Computed values

Electrons in InTeBr (P21/c) was studied in HSE06 + SOC, where its maximum S²σ/τ at 300 K equals 7.1 ×10¹⁰ W/(m K² s), its maximum S²σ/τ at 600 K equals 17 ×10¹⁰ W/(m K² s) and its maximum S²σ/τ at 900 K equals 25 ×10¹⁰ W/(m K² s). Ba2Zn2Sb2O (P63/mmc, hexagonal) was studied in r2SCAN+rVV10, where its electron effective mass equals 0.28 m_0. Pnnm OsAs2(001) with a F-43m ZnS(110) overlayer, lattice match 2 was studied in r2SCAN+rVV10, where its separation work equals 1.14 J/m2, its shortest nearest-neighbor distance across the interface equals 2.30 Å and its interface dipole potential step ΔV equals 0.304 eV. Au4Cu2Li3 (C2/m) was studied in PBEsol, where its cell parameter a equals 11.57 Å, its unit cell dimension b equals 3.938 Å, its cell parameter along the c axis equals 5.985 Å, its theoretical density equals 12.01 g cm⁻³, its average nearest-neighbor distance equals 2.610 Å and its β (conventional cell) equals 108.4 deg. Within PBEsol, LiAgTa2Se6 (R3, rhombohedral) is found to have a heat of formation of -0.6 eV/atom. Within r2SCAN+rVV10, SeICl (P1, triclinic) is found to have an effective mass of electrons at an angle of 19° to [1−11] of 0.36 m_0, an effective mass of electrons at an angle of 7° to [10−1] of 0.67 m_0 and an effective mass of electrons at an angle of 4° to [111] of 15 m_0. MgV2O4 (I41/a) was studied in r2SCAN+U, where its one-dimensional rms displacement of Mg atoms at 0 K equals 0.048 Å, its one-dimensional rms displacement of V atoms at 0 K equals 0.038 Å and its one-dimensional rms displacement of O atoms at 0 K equals 0.052 Å. MgGaAlS4 (Imma, orthorhombic) was studied in r2SCAN, where its r²SCAN bandgap excluding SOC equals 1.33 eV. Within r2SCAN, SrYAgSeS2 (Cmcm, orthorhombic) (remark: without LO-TO splitting) is found to have a maximum zone-center phonon frequency (no LO-TO splitting) of 277 cm⁻¹. Within r2SCAN, La2Pd5Sn2 (P4/mmm, tetragonal) is found to have a real permittivity ε′ at 633 nm of -2.7 and an imaginary part of the dielectric constant at a wavelength of 633 nm of 18. Ca2Hf3O8 (C2/m, monoclinic) was studied in r2SCAN, where its E_above_hull equals 62 meV per atom, its cohesive energy of the solid equals 7.16 eV/atom, its theoretical density equals 6.75 g cm⁻³ and its E_form (SOC) equals -3.624 eV/atom. Within r2SCAN+rVV10, La8InBi5 (I-4, tetragonal) is found to have an elastic constant C16 of -0.4 GPa. Mo2NiRh (Cmmm, orthorhombic) was studied in PBEsol, where its frequency of the lowest Γ-point optical mode (negative values denote imaginary frequencies) equals 90.16 cm⁻¹, its electron-phonon coupling constant λ equals 0.542 and its electronic MFP λe (T = 300 K) equals 5.840 nm. Within r2SCAN, a H_i center in a-O-Ti (33.3 at.% Ti, balance O) (site-averaged) (remark: the same calculation in HSE06 failed its lab check; a learned potential made the glass) is found to have a (+/0) CTL above the VBM of 2.99 eV, a (0/-) CTL above the VBM of 3.08 eV and a (+/-) CTL above the VBM of 3.03 eV. Within r2SCAN+rVV10, the (01-12) facet of CeThO4 (R-3m, rhombohedral) is found to have a surface ionization potential of 6.3 eV. Within HSE12s, Co3Cu5 (P4/mmm, tetragonal) is found to have a net magnetic moment μ of 0.9 μB per atom.